Calculated properties

[r2SCAN+rVV10] TaCoSi (Pnma): unit-cell volume (12 atoms) = 155.4 Å³, volume per atom = 12.95 Å³
[HSE] B8 BaO: unit cell volume (Z = 2) = 81.68 Å³
[vdW-DF-cx] TaTe5 (Cmcm, #63): conventional cell volume (24 atoms) = 714.5 Å³, volume per atom = 29.77 Å³
[HSE06+D3] Bi2NiY2 (R3m, #160): volume of the unit cell (hexagonal axes, 30 atoms) = 737.4 Å³, volume per atom = 24.58 Å³
[HSE] Ca2Zr3O8 (R-3m): volume of the conventional unit cell (hexagonal axes) = 560.0 Å³, number of formula units Z = 3
[r2SCANh] MgAg3La12Ge4S28 (P3, #143): unit cell volume = 1115 Å³, number of formula units Z = 1, volume per atom = 23.23 Å³
[r2SCAN+rVV10] Ga4Co3 (R-3m, #166): unit cell volume (hexagonal axes, Z = 3) = 265.1 Å³, volume per atom = 12.62 Å³
[rev-vdW-DF2] Si3C2Ge (P3m1, #156): cell volume = 166.4 Å³, number of atoms in the cell = 12, volume per atom = 13.86 Å³
[r2SCAN+rVV10] C4H6S4 (P21/c, #14): unit-cell volume = 350.0 Å³, number of formula units Z = 2
[r²SCAN] VNa3O4 (P21/m, #11): unit-cell volume = 213.9 Å³, number of formula units Z = 2, volume per atom = 13.37 Å³
[PBEsol+U] CmCdO2 (P4/mmm, #123): unit cell volume = 59.96 Å³, number of atoms in the cell = 4
[r²SCAN] Cu2SrO2 (I41/amd, #141): cell volume V (20 atoms) = 293.2 Å³, volume per atom = 14.66 Å³
[r2SCAN+D3(BJ)] BiSbSe3 (C2/m): unit cell volume (Z = 4) = 566.3 Å³
[GGA-PBEsol] InHfMg2 (P4/mmm, #123): cell volume = 82.52 Å³, number of formula units Z = 1, volume per atom = 20.63 Å³
[MACE-MPA-0 (machine-learned potential)] Ge2Si (Pmn21): conventional cell volume (12 atoms) = 266.7 Å³
[GGA-PBEsol] SiGe (Pmma, #51): volume of the conventional unit cell = 85.78 Å³, number of formula units Z = 2, volume per atom = 21.44 Å³
[rVV10] ZrSi3C2Ge2 (P3m1, #156): unit-cell volume (Z = 1) = 125.2 Å³, volume per atom = 15.66 Å³
[optB88-vdW] PtTiGe2 (Pmc21, #26): cell volume (Z = 2) = 137.9 Å³, volume per atom = 17.24 Å³
[r2SCAN+D3(BJ)] HgCdS2 (C2, #5): volume of the conventional unit cell = 530.3 Å³, number of atoms in the cell = 24
[r²SCAN] AuRbTe (Pmma, #51): unit cell volume (6 atoms) = 222.4 Å³, volume per atom = 37.06 Å³
[GGA-PBE] FeCu2PtNi4 (P4mm): unit cell volume (8 atoms) = 95.54 Å³
[optB86b-vdW] PdSe2I6 (P-1, #2): unit cell volume = 318.5 Å³, number of formula units Z = 1
[r²SCAN] ZnFe6Ge (P4/mmm, #123): unit-cell volume (Z = 1) = 96.17 Å³
[PET-OMAD-S+D3(BJ) (machine-learned potential)] Sc2InAlN4 (Cmmm): unit cell volume (16 atoms) = 169.1 Å³, volume per atom = 10.57 Å³